| Compound | Space group | Theory | Result |
|---|---|---|---|
| YHSe | P-6m2 | HSE06 hybrid DFT | conventional cell volume (3 atoms) 49.53 Å³ |
| NaAuZn₂Sn | I4mm | r2SCAN meta-GGA | conventional cell volume 205.9 Å³; number of formula units Z 2 |
| CaCuO₂ | Cmcm | PET-OMAD-S (machine-learned potential) | conventional cell volume (Z = 4) 197.2 Å³; volume per atom 12.33 Å³ |
| WMoSe4 | P-6m2 | PET-OMat-S+D3(BJ) (machine-learned potential) | conventional cell volume 119.3 Å³; number of formula units Z 1 |
| B1 BaTe | - | CHGNet 0.3.0 (machine-learned potential) | conventional cell volume 371.2 Å³; number of formula units Z 4 |
| La₂NiSi₃ | Pmm2 | DFT-LDA | conventional cell volume (6 atoms) 119.8 Å³ |
| SrGa2P2 | R-3m | r2SCAN meta-GGA | conventional cell volume (hexagonal axes) 335.8 Å³; number of formula units Z 3 |
| Zn₂Pb₅S₅Se₂ | Cm | SevenNet-l3i5 (machine-learned potential) | conventional cell volume 775.5 Å³; number of atoms in the cell 28 |